Computed values

1. AgCuF3 (P-1): r2SCAN+DMFT at 600 K spectral weight on magnetic ions normalised to the total at the poorer edge of the DMFT energy gap, assigned 0 if there is no gap or a broad band sets it 0.00 %
2. Ti3CrC4 (Cmmm), double counting: fixed, bands: pbesol, kelvin: 600: PBEsol+DMFT at 600 K with a fixed double counting spectral weight on magnetic ions normalised to the total at the poorer edge of the DMFT energy gap, assigned 0 if there is no gap or a broad band sets it 0.00 %
3. CrTh2N4 (I4/mmm): PBEsol+DMFT at 600 K spectral weight on magnetic ions normalised to the total at the poorer edge of the DMFT energy gap, assigned 0 if there is no gap or a broad band sets it 0.00 %
4. Cu3O4 (P-1): r2SCAN+DMFT at 600 K spectral weight on magnetic ions normalised to the total at the poorer edge of the DMFT energy gap, assigned 0 if there is no gap or a broad band sets it 0.00 %
5. La2Mn3Cu9As7 (P-6), u: 5.0, double counting: fixed, bands: pbesol, kelvin: 600: PBEsol+DMFT at 600 K with U = 5 eV and a fixed double counting spectral weight on magnetic ions normalised to the total at the poorer edge of the DMFT energy gap, assigned 0 if there is no gap or a broad band sets it 0.00 %
6. Hf3VPd4Sn4 (P-43m), double counting: fixed, bands: pbesol, kelvin: 600: PBEsol+DMFT at 600 K with a fixed double counting spectral weight on magnetic ions normalised to the total at the poorer edge of the DMFT energy gap, assigned 0 if there is no gap or a broad band sets it 0.00 %
7. GeV2N4 (Fd-3m), double counting: fixed, bands: pbesol, kelvin: 600: PBEsol+DMFT at 600 K with a fixed double counting spectral weight on magnetic ions normalised to the total at the poorer edge of the DMFT energy gap, assigned 0 if there is no gap or a broad band sets it 0.00 %
8. VRhBi (F-43m), double counting: fixed, kelvin: 600: PBEsol+DMFT at 600 K with a fixed double counting spectral weight on magnetic ions normalised to the total at the poorer edge of the DMFT energy gap, assigned 0 if there is no gap or a broad band sets it 0.00 %
9. ZrNi4P2 (P42/mnm): PBEsol+DMFT at 600 K with a fixed double counting spectral weight on magnetic ions normalised to the total at the poorer edge of the DMFT energy gap, assigned 0 if there is no gap or a broad band sets it 0.00 %
10. NiPdAu3 (Cm), double counting: fixed, bands: r2scan, kelvin: 600: r2SCAN+DMFT at 600 K with a fixed double counting spectral weight on magnetic ions normalised to the total at the poorer edge of the DMFT energy gap, assigned 0 if there is no gap or a broad band sets it 0.00 %
11. TiMn2 Laves phase, double counting: fixed, bands: r2scan, kelvin: 600: r2SCAN+DMFT at 600 K with a fixed double counting spectral weight on magnetic ions normalised to the total at the poorer edge of the DMFT energy gap, assigned 0 if there is no gap or a broad band sets it 0.00 %
12. FeRh3Bi8 (Cm), double counting: fixed, bands: r2scan, kelvin: 600: r2SCAN+DMFT at 600 K with a fixed double counting spectral weight on magnetic ions normalised to the total at the poorer edge of the DMFT energy gap, assigned 0 if there is no gap or a broad band sets it 0.00 %
13. NbCoPd4 (P4/nmm), double counting: fixed, bands: r2scan, kelvin: 600: r2SCAN+DMFT at 600 K with a fixed double counting spectral weight on magnetic ions normalised to the total at the poorer edge of the DMFT energy gap, assigned 0 if there is no gap or a broad band sets it 0.00 %
14. Heusler Fe2TiSb, double counting: fixed, bands: pbesol, kelvin: 600: PBEsol+DMFT at 600 K with a fixed double counting spectral weight on magnetic ions normalised to the total at the poorer edge of the DMFT energy gap, assigned 0 if there is no gap or a broad band sets it 0.00 %
15. SrCr4N4 (I4/m), double counting: fixed, bands: r2scan, kelvin: 600: r2SCAN+DMFT at 600 K with a fixed double counting spectral weight on magnetic ions normalised to the total at the poorer edge of the DMFT energy gap, assigned 0 if there is no gap or a broad band sets it 0.00 %
16. NaTi(CN2)2 (Pbcn), double counting: fixed, bands: r2scan, kelvin: 600: r2SCAN+DMFT at 600 K with a fixed double counting spectral weight on magnetic ions normalised to the total at the poorer edge of the DMFT energy gap, assigned 0 if there is no gap or a broad band sets it 0.00 %
17. orthorhombic RuB2: r2SCAN+DMFT at 600 K with a fixed double counting spectral weight on magnetic ions normalised to the total at the poorer edge of the DMFT energy gap, assigned 0 if there is no gap or a broad band sets it 0.00 %
18. 2H-NbS2, double counting: fixed, bands: r2scan, kelvin: 600: r2SCAN+DMFT at 600 K with a fixed double counting spectral weight on magnetic ions normalised to the total at the poorer edge of the DMFT energy gap, assigned 0 if there is no gap or a broad band sets it 0.00 %
19. LiCo4Mn5Si10N20 (I-4), double counting: following, kelvin: 600: r2SCAN+DMFT at 600 K spectral weight on magnetic ions normalised to the total at the poorer edge of the DMFT energy gap, assigned 0 if there is no gap or a broad band sets it 0.00 %
20. CoNi3Si4 (Pm): r2SCAN+DMFT at 600 K with a fixed double counting spectral weight on magnetic ions normalised to the total at the poorer edge of the DMFT energy gap, assigned 0 if there is no gap or a broad band sets it 0.00 %
21. olivine Mn2GeS4: r2SCAN+DMFT at 600 K spectral weight on magnetic ions normalised to the total at the poorer edge of the DMFT energy gap, assigned 0 if there is no gap or a broad band sets it 9 %
22. TiW7 (Im-3m): PBEsol+DMFT at 600 K with a fixed double counting spectral weight on magnetic ions normalised to the total at the poorer edge of the DMFT energy gap, assigned 0 if there is no gap or a broad band sets it 0.00 %
23. α-Fe6Ga5: PBEsol+DMFT at 600 K with a fixed double counting spectral weight on magnetic ions normalised to the total at the poorer edge of the DMFT energy gap, assigned 0 if there is no gap or a broad band sets it 0.00 %, DMFT lasting moment m averaged over the Fe sites 1.54 μB
24. Nb2Cr2Mn2Ga3C3 (C2/c), double counting: fixed, bands: r2scan, kelvin: 600: r2SCAN+DMFT at 600 K with a fixed double counting spectral weight on magnetic ions normalised to the total at the poorer edge of the DMFT energy gap, assigned 0 if there is no gap or a broad band sets it 0.00 %
25. ScVN2 (Fd-3m): PBEsol+DMFT at 600 K spectral weight on magnetic ions normalised to the total at the poorer edge of the DMFT energy gap, assigned 0 if there is no gap or a broad band sets it 0.00 %
26. V3GaN (Cmcm): PBEsol+DMFT at 600 K with a fixed double counting spectral weight on magnetic ions normalised to the total at the poorer edge of the DMFT energy gap, assigned 0 if there is no gap or a broad band sets it 0.00 %
27. LiIr2O6 (P321): PBEsol+DMFT at 600 K spectral weight on magnetic ions normalised to the total at the poorer edge of the DMFT energy gap, assigned 0 if there is no gap or a broad band sets it 0.00 %
28. V3CS2 (R-3m), double counting: fixed, bands: pbesol, kelvin: 600: PBEsol+DMFT at 600 K with a fixed double counting spectral weight on magnetic ions normalised to the total at the poorer edge of the DMFT energy gap, assigned 0 if there is no gap or a broad band sets it 0.00 %
29. FeCo5Ga2 (I4/mmm): PBEsol+DMFT at 600 K with a fixed double counting spectral weight on magnetic ions normalised to the total at the poorer edge of the DMFT energy gap, assigned 0 if there is no gap or a broad band sets it 0.00 %, DMFT lasting moment m averaged over the Fe sites 2.52 μB
30. Hf2Ti3Co2Pd13 (P4/mmm): PBEsol+DMFT at 600 K with a fixed double counting spectral weight on magnetic ions normalised to the total at the poorer edge of the DMFT energy gap, assigned 0 if there is no gap or a broad band sets it 0.00 %
31. NaCo9Si4 (I4/mcm), double counting: fixed, bands: pbesol, kelvin: 600: PBEsol+DMFT at 600 K with a fixed double counting spectral weight on magnetic ions normalised to the total at the poorer edge of the DMFT energy gap, assigned 0 if there is no gap or a broad band sets it 0.00 %
32. Pd9Pb (P4/mmm), double counting: fixed, bands: r2scan, kelvin: 600: r2SCAN+DMFT at 600 K with a fixed double counting spectral weight on magnetic ions normalised to the total at the poorer edge of the DMFT energy gap, assigned 0 if there is no gap or a broad band sets it 0.00 %